Q: What does DFT-r2SCAN give for delafossite AgScO2?
A: The net magnetization is 0.00 Bohr magnetons per atom.

Task: estimate the DFT-r2SCAN result for K3YF6 (P21/c).
Answer: net magnetization 0.00 Bohr magnetons per atom